CdGeO3 (C2/c) / mBEEF (remark: doubtful: it includes the strain energy of another functional's geometry) / energy of formation -1.7 eV per atom
Ti₂Ru (No. 63) / DFT-r2SCAN / energy of formation -0.6 eV per atom